Computed values

Calculations on interstitial Hf in Hf3O3N2 (Cm) with r2SCAN with HSE06 band edges yield a photoluminescence linewidth at 300 K for recombination of a valence-band hole with the defect in charge state +3 of 0.54 eV.
Calculations on a tin vacancy defect in Mg₂SnSiAs₄ (I4̄, No. 82) with r2SCAN+rVV10 with HSE06 band edges (remark: further charges may be stable) yield a FWHM at 300 K of the luminescence from electron capture by a centre of charge +1 of 0.41 eV.
With r2SCAN with HSE06 band edges, we obtain for a magnesium self-interstitial in wadsleyite (magnesium orthosilicate) (Imma, No. 74) (remark: further charges may be stable) a photoluminescence linewidth at 300 K for recombination of a valence-band hole with the defect in charge state 0 of 1.03 eV.
With r2SCAN with HSE06 band edges, we obtain for F on Se's site in Ag2Al2Se3S (C2) (site 2a at 0 0.71 0) a photoluminescence linewidth at 300 K for recombination of a valence-band hole with the defect in charge state -1 of 0.38 eV.
With r2SCAN with HSE06 band edges, we obtain for F vacancy in BaZnF4 (Cmc21) (site 4a at 0 0.47 0.36) a photoluminescence linewidth at 300 K for recombination of a valence-band hole with the defect in charge state -1 of 0.85 eV.
With r2SCAN+rVV10 with HSE06 band edges, we obtain for substitutional carbon on the arsenic site in Ba₂MgAs₂ (Cmc2₁, No. 36) (4a (0, 0.17, 0.71)) a photoluminescence linewidth at 300 K for recombination of a valence-band hole with the defect in charge state -1 of 0.35 eV.
Calculations on an oxygen vacancy defect in β-beryllium oxide with r2SCAN with HSE06 band edges (remark: further charges may be stable) yield a FWHM at 300 K of the luminescence from electron capture by a centre of charge +1 of 0.97 eV.
With r2SCAN with HSE06 band edges, we obtain for substitutional zirconium on the lanthanum site in La(CN₂)Cl (P2₁/m, No. 11) a photoluminescence linewidth at 300 K for recombination of a valence-band hole with the defect in charge state 0 of 0.62 eV.
Calculations on substitutional aluminum on the silicon site in Ga₂Si₂O₇ (P2₁/c, No. 14) with r2SCAN with HSE06 band edges yield a FWHM at 300 K of the luminescence from electron capture by a centre of charge 0 of 0.77 eV.
Calculations on substitutional oxygen on the antimony site in half-Heusler titanium cobalt antimonide with r2SCAN with HSE06 band edges yield a photoluminescence linewidth at 300 K for recombination of a valence-band hole with the defect in charge state -2 of 0.23 eV.
With r2SCAN with HSE06 band edges, we obtain for P on S's site in Sc2S3 (Fddd) (site 32h at 0.12 0.37 0.21) (remark: further charges may be stable) a FWHM at 300 K of the luminescence from electron capture by a centre of charge 0 of 0.39 eV.
Calculations on a fluorine self-interstitial in CdSnF₆ (R3̄, No. 148) with r2SCAN with HSE06 band edges yield a FWHM at 300 K of the luminescence from electron capture by a centre of charge 0 of 0.99 eV.
Calculations on a germanium-on-nitrogen antisite in BeGeN₂ (Pna2₁, No. 33) (4a (0.09, 0.63, 0.39)) with r2SCAN with HSE06 band edges (remark: further charges may be stable) yield a photoluminescence linewidth at 300 K for recombination of a valence-band hole with the defect in charge state -1 of 0.58 eV.
Calculations on Cl on O's site in Li2PdO2 (Immm) with r2SCAN with HSE06 band edges (remark: further charges may be stable) yield a photoluminescence linewidth at 300 K for recombination of a valence-band hole with the defect in charge state 0 of 0.48 eV.
Calculations on an interstitial iron atom in B1 magnesium oxide with HSE06 (remark: further charges may be stable) yield a photoluminescence linewidth at 300 K for recombination of a valence-band hole with the defect in charge state +1 of 0.79 eV.
Calculations on a gallium vacancy defect in Ga₂TeS₂ (Cc, No. 9) (4a (0, 0.07, 0)) with r2SCAN+rVV10 with HSE06 band edges (remark: further charges may be stable) yield a photoluminescence linewidth at 300 K for recombination of a valence-band hole with the defect in charge state -2 of 0.36 eV.
With r2SCAN with HSE06 band edges, we obtain for substitutional silicon on the aluminum site in CuAlTeS (Cc, No. 9) a photoluminescence linewidth at 300 K for recombination of a valence-band hole with the defect in charge state 0 of 0.40 eV.
With r2SCAN with HSE06 band edges, we obtain for substitutional nitrogen on the sulfur site in ordered Mg₀.₈Cd₀.₂S (I4̄m2, No. 119) (4f site at (0, 0.5, 0.65)) (remark: further charges may be stable) a FWHM at 300 K of the luminescence from electron capture by a centre of charge 0 of 0.52 eV.
Calculations on substitutional nitrogen on the oxygen site in BaBPO₅ (barium borophosphate) (P3₂21, No. 154) (6c (0.14, 0.32, 0.96)) with r2SCAN with HSE06 band edges yield a FWHM at 300 K of the luminescence from electron capture by a centre of charge 0 of 0.86 eV.
Calculations on F on Te's site in BeTe (F-43m) with r2SCAN with HSE06 band edges yield a photoluminescence linewidth at 300 K for recombination of a valence-band hole with the defect in charge state 0 of 0.37 eV.
Calculations on substitutional chlorine on the oxygen site in R-niobium pentoxide (Wyck. 4i, x/a = 0.15, y/b = 0, z/c = 0.51) with HSE06 (remark: further charges may be stable) yield a photoluminescence linewidth at 300 K for recombination of a valence-band hole with the defect in charge state 0 of 0.48 eV.
With r2SCAN+rVV10 with HSE06 band edges, we obtain for Sb on Ge's site in AgInGeTe4 (I-4) (remark: further charges may be stable) a photoluminescence linewidth at 300 K for recombination of a valence-band hole with the defect in charge state 0 of 0.21 eV.
With r2SCAN with HSE06 band edges, we obtain for substitutional cobalt on the magnesium site in double perovskite barium magnesium tungstate (Fm3̄m, No. 225) (remark: further charges may be stable) a FWHM at 300 K of the luminescence from electron capture by a centre of charge +1 of 0.62 eV.
With HSE06, we obtain for a niobium-on-lithium antisite in Li₃NbO₄ (lithium orthoniobate) (I4̄3m, No. 217) a photoluminescence linewidth at 300 K for recombination of a valence-band hole with the defect in charge state +3 of 0.76 eV.